DFT results

crystal	space group	system	theory	remark	result
BaCuP3Si2	P2_1/m	Ge_P, crystallographic site 4f, (x, y, z) = (0.38, 0.55, 0.25)	r²SCAN with HSE06 band edges	further charges may be stable	emission width at 300 K (electron capture at charge 0) 0.25 eV
As4Se8Si	F-43m	Sn_As	r²SCAN+rVV10 with HSE06 band edges	-	emission width at 300 K (hole capture at charge -1) 0.25 eV
Ba3In2O6	I4/mmm	Mg on In's site	r²SCAN with HSE06 band edges	-	emission width at 300 K (electron capture at charge 0) 0.54 eV
Ca3Hf4O12Sr	Pm	Hf_Ca, site 1a: 0.48 0 0.51	r²SCAN with HSE06 band edges	further charges may be stable	emission width at 300 K (hole capture at charge +1) 0.68 eV
AlCl6I	P2_1	V_Al	r²SCAN+rVV10 with HSE06 band edges	-	emission width at 300 K (electron capture at charge 0) 0.29 eV
CdBeS2	Pna21	Be vacancy	r²SCAN with HSE06 band edges	further charges may be stable	emission width at 300 K (electron capture at charge -1) 0.42 eV
Ca2SnO4 (dicalcium stannate)	Pbam	V_O, at (x, y, z) = (0.23, 0.05, 0), Wyckoff 4g	DD-RSH-CAM	further charges may be stable	emission width at 300 K (hole capture at charge +1) 0.67 eV
cubic strontium titanium trioxide	-	Ti_Sr	r²SCAN with HSE06 band edges	further charges may be stable; The perfect crystal gains by a distortion that a defect or a carrier set off in another calculation, so it is probably unstable at 0 K, and these numbers are for the undistorted form	emission width at 300 K (hole capture at charge +1) 0.61 eV
rhombohedral barium metatitanate	-	N_O	r²SCAN with HSE06 band edges	-	emission width at 300 K (electron capture at charge 0) 0.64 eV
La2Zr2O7 (lanthanum zirconium oxide)	Fd-3m	N_O, Wyckoff position 48f (0.42, 0.12, 0.12)	r²SCAN with HSE06 band edges	-	emission width at 300 K (electron capture at charge 0) 0.67 eV
Mg3O4Zn	Pmmm	Zn_i	r²SCAN with HSE06 band edges	further charges may be stable	emission width at 300 K (hole capture at charge +1) 0.71 eV
BaGa4O7	Pmn2_1	O_i	r²SCAN with HSE06 band edges	further charges may be stable	emission width at 300 K (electron capture at charge -1) 0.76 eV